Q: What does r2SCAN give for the BaY4S6(130) surface (space group #63) (terminated by Ba (out of BaS) over S (out of BaS) and 2 S)?
A: The surface energy is 0.59 J/m².

Q: What does r2SCAN+U give for Mg2FeAsO6 (space group #146)?
A: The electron effective mass is 4.30 electron masses.

Task: estimate the r2SCAN and r2SCAN+rVV10 result for YAgTeS (space group R-3m).
Answer: highest polar longitudinal frequency 308 cm-1

Q: What does r2SCAN+U give for Cu6CoMo4O16 (space group F-43m)?
A: The formation energy is -1.28 eV per atom.

Q: What does HSE06 give for Y3NiIn5 (space group #189)?
A: The elastic constant C33 is 120.6 GPa, the elastic constant C44 is 67.94 GPa, the Poisson's ratio (Hill average) is 0.220, the longitudinal speed of sound in a polycrystal is 4.476 km/s, the transverse speed of sound in a polycrystal is 2.683 km/s and the elastic Debye temperature is 308.8 K.

Q: What does r2SCAN give for HfTaCr (space group Imma)?
A: The quadrupole coupling size (Ta) is 611 MHz, the highest NQR line (Ta) is 118 MHz, the field gradient Vzz (Cr) is -1.27 ×10²¹ V/m², the field gradient's asymmetry (Cr) is 0.27, the quadrupole coupling size (Cr) is 4.62 MHz and the highest NQR line (Cr) is 2.34 MHz.

Q: What does PBEsol give for La3Cu2Ge4 (space group #12)?
A: The formation energy is -0.77 eV per atom.

Q: What does r2SCAN give for FrCr3S5 (space group #12)?
A: The magnetic moment is 0.33 μB per atom.

Task: estimate the r2SCAN result for chalcopyrite BeGeN2 (at 300 K).
Answer: cubic forces at classical thermal displacements percent of harmonic 12, four phonon percent of heat carrying phonons scattering 1 and tunnelling percent of conductivity 0.00

Q: What does r2SCAN+U give for Li2W(PO4)2 (space group P21/c)?
A: The energy above hull is 5 meV/atom and the density is 4.22 g/cm³.

Q: What does r2SCAN+rVV10 give for RbRe3Br10 (space group #12)?
A: The bulk over shear modulus is 2.54, the longitudinal sound speed is 2.07 km/s, the transverse sound speed is 1.05 km/s, the mean sound speed is 1.18 km/s, the Debye temperature is 114 K and the minimum lattice thermal conductivity is 0.25 W/(m K).

Task: estimate the r2SCAN + SOC result for Tl3Bi(AsO4)2 (space group #164).
Answer: r2SCAN gap with the coupling 2.61 eV

Q: What does optB88-vdW give for SnTe (space group #166) (+1.5% biaxial strain in the (0001) plane, other dimensions held)?
A: The calculated band gap is 0.00 eV.
Experiment gives SnTe (phase not stated) a band gap of 0.3 eV (8e+20 carriers per cm³, 4.2 K, p-type, tunnelling).

Task: estimate the r2SCAN result for CsSn (space group I41/acd).
Answer: electron mass (in the ab plane) 0.43 m_e and electron mass (along c) 0.38 m_e

Q: What does LDA give for Ca3Ag2Al (space group #123)?
A: The calculated band gap is 0.00 eV.

Q: What does r2SCAN give for Gd(OH)2Cl (space group #11)?
A: The mean spins with what they induce (Gd) is 7 μB.